{"compound": "GeSi2", "space_group": "C2/c", "method": "GFN1-xTB (tight binding)", "volume of the unit cell (Z = 8) [Å³]": 546.4}
{"compound": "orthorhombic NbSi3CGe3", "space_group": "Amm2", "method": "PET-OMAD-S (machine-learned potential)", "unit cell volume (16 atoms) [Å³]": 246.6}
{"compound": "monoclinic KAg2CuTe2", "space_group": "C2/m", "method": "r2SCAN+rVV10", "volume of the conventional unit cell [Å³]": 612.5, "number of atoms in the cell": 24}
{"compound": "monoclinic Mg3Zn5Te8", "space_group": "Pm", "method": "r²SCAN", "cell volume V [Å³]": 487.7, "number of formula units Z": 1}